GGA-PBEsol run on GaAlP2 (C2/m), at 2 GPa (remark: without LO-TO splitting) finished: top zone-centre optical mode = 477 1/cm
r²SCAN run on LiCdGaF6 (P-31c) finished: single-crystal elastic constant C11 = 124 GPa, single-crystal elastic constant C12 = 56.1 GPa, single-crystal elastic constant C13 = 62.9 GPa, single-crystal elastic constant C33 = 109 GPa, single-crystal elastic constant C44 = 45.3 GPa, single-crystal elastic constant C15 = 14.4 GPa
r²SCAN run on RhCmO3 (Pnma) finished: theoretical energy gap including spin-orbit interaction = 0.86 eV
GGA-PBEsol run on Ba2MgBi2 (Cmc21), (110) slab, t_film = 4.8 Å finished: surface EA = 2.32 eV